compound; space group; system; method; remark; result; measured
MnCuAu5; P4/mmm; -; r2SCAN; -; density 15.3 g/cm³; -
Li2Hg2O2(O2); No. 2; -; r2SCAN; -; "density 7.85 g/cm³; cohesive energy 2.83 eV/atom"; -
Mg4NiTe4; No. 215; -; r2SCAN+rVV10; -; "density 5.21 g/cm³; cohesive energy 3.29 eV/atom"; -
NiPdTe; No. 129; -; r2SCAN+rVV10; -; "density 9.72 g/cm³; energy above competing phases 89 meV/atom; cohesive energy 4.10 eV/atom; states at Fermi level 0.71 per eV per atom"; -
melt-quenched amorphous zirconium hafnium oxynitride (Hf/(Zr+Hf) = 0.23, N/(N+O) = 0.24); -; -; r2SCAN+rVV10; a learned potential made the glass; "density 6.588 g/cm³; Young's modulus 157.039 GPa; mean coordination of the cations 6.260; mean bond length 2.148 Å; formation energy -3.166 eV/atom"; -
ZrPt2Zn; No. 225; -; r2SCAN; -; density 13.7 g/cm³; -
ZnSn2SiO5; No. 4; -; r2SCAN+rVV10; -; "density 4.89 g/cm³; energy above competing phases 91 meV/atom; cohesive energy 5.03 eV/atom"; -
scheelite-type silver(I) perrhenate; -; -; r2SCAN; -; "density 7.12 g/cm³; energy above competing phases -147 meV/atom; cohesive energy 4.99 eV/atom"; density 6.933 g/cm³
GaHfN2; No. 10; -; r2SCAN; -; "density 9.47 g/cm³; energy above competing phases 66 meV/atom; cohesive energy 5.94 eV/atom; states at Fermi level 0.13 per eV per atom"; -
Ag3ZnIn; P21/m; -; r2SCAN; -; "density 9.48 g/cm³; energy above competing phases 21 meV/atom; cohesive energy 2.52 eV/atom; states at Fermi level 0.25 per eV per atom"; -
Pu6Tl2C; No. 225; -; r2SCAN; -; "density 13.76 g/cm³; energy above competing phases -72 meV/atom; cohesive energy 3.83 eV/atom; states at Fermi level 0.77 per eV per atom"; -
K2CdSnO4; No. 5; -; r2SCAN; -; "density 4.36 g/cm³; energy above competing phases 44 meV/atom; cohesive energy 3.78 eV/atom"; -
PbO2; C2/m; -; r2SCAN; -; "density 9.010 g/cm³; mean distance to the nearest neighbour 2.164 Å; lattice constant a 15.58 Å; lattice constant b 3.396 Å; lattice constant c 5.018 Å; β of the conventional cell 95.14 °"; PbO2 (plattnerite, P42/mnm): density 9.375 g/cm³ (given as specific gravity)
Sr2AuO3; No. 63; -; r2SCAN+rVV10; -; "density 7.41 g/cm³; energy above competing phases 33 meV/atom; cohesive energy 4.87 eV/atom"; -
BeZn3SeTeS2; Pmm2; -; r2SCAN; -; "density 4.718 g/cm³; mean distance to the nearest neighbour 2.305 Å; lattice constant a 3.909 Å; lattice constant b 7.816 Å; lattice constant c 5.482 Å; mean distance from Te to its 4 nearest neighbours 2.575 Å"; -
Sc2Ir5BeB2; No. 127; -; r2SCAN; -; "density 14.16 g/cm³; energy above competing phases -51 meV/atom; cohesive energy 6.87 eV/atom; states at Fermi level 0.30 per eV per atom"; -
melt-quenched amorphous Al0.54La0.39Ta0.07O1.57; -; -; r2SCAN+rVV10; a learned potential made the glass; "density 5.007 g/cm³; Young's modulus 94.747 GPa; mean coordination of the cations 5.443; mean bond length 2.158 Å; formation energy -3.446 eV/atom"; -
Nb2Co; No. 140; -; r2SCAN; -; "density 8.801 g/cm³; mean distance to the nearest neighbour 2.569 Å; lattice constant a 6.079 Å; lattice constant c 4.999 Å; mean distance from Nb to its 15 nearest neighbours 2.976 Å"; -
Co2GeO5; C2; no spin; r2SCAN+U; -; density 5.19 g/cm³; -
melt-quenched amorphous Se0.66Ge0.23Sb0.11; -; -; r2SCAN+rVV10; a learned potential made the glass; density 4.40 g/cm³; -
Ag2CdGeS4; No. 7; -; r2SCAN; -; "density 4.76 g/cm³; cohesive energy 3.26 eV/atom"; Ag2CdGeS4 (orthorhombic): density 4.8334 g/cm³ (calculated from X-ray cell)
Bi4SnTe7; P-3m1; -; r2SCAN+rVV10; -; "density 7.42 g/cm³; energy above competing phases 1 meV/atom; cohesive energy 2.87 eV/atom"; -
melt-quenched amorphous Ge0.35Te0.26Se0.21Ga0.18; -; -; r2SCAN+rVV10; a learned potential made the glass; density 5.15 g/cm³; -
dilithium peroxide; No. 174; -; r2SCAN; -; "density 2.34 g/cm³; energy above competing phases 24 meV/atom; cohesive energy 3.70 eV/atom"; Li2O2 (P63/mmc): density 2.3 g/cm³
AlB2-type TiB2; P6/mmm; -; r2SCAN; -; "density 4.52 g/cm³; energy above competing phases -258 meV/atom; cohesive energy 6.80 eV/atom; states at Fermi level 0.12 per eV per atom"; density 4.5 g/cm³ (pore-free), cohesive energy 435 kcal/mol (298 K)
MnZn2Ga2P4; No. 160; -; r2SCAN+rVV10; -; "density 4.41 g/cm³; energy above competing phases 23 meV/atom; cohesive energy 3.42 eV/atom"; -
Pd3Mg7; No. 229; -; r2SCAN; -; "density 4.104 g/cm³; mean distance to the nearest neighbour 2.706 Å; lattice constant a 9.252 Å; mean distance from the Mg site to its first shell of neighbours 2.799 Å"; -
Li3FeO3; Pnma; -; r2SCAN; -; "density 3.00 g/cm³; energy above competing phases 21 meV/atom; cohesive energy 4.50 eV/atom"; -
melt-quenched amorphous silicon aluminum boron oxynitride (Al/(Si+Al+B) = 0.27, B/(Si+Al+B) = 0.12, N/(N+O) = 0.14); -; -; r2SCAN+rVV10; a learned potential made the glass; "density 2.409 g/cm³; Young's modulus 87.088 GPa; mean coordination of the cations 3.888; mean bond length 1.658 Å; formation energy -2.639 eV/atom"; -
amorphous Hf67Si14Ba13Al6 oxide; -; -; r2SCAN+rVV10; a learned potential made the glass; density 7.40 g/cm³; -
V5W4Cr; No. 123; -; r2SCAN; -; density 12.3 g/cm³; -
a-Fe0.63B0.24Nb0.13; -; -; r2SCAN; a learned potential made the glass; density 7.46 g/cm³; -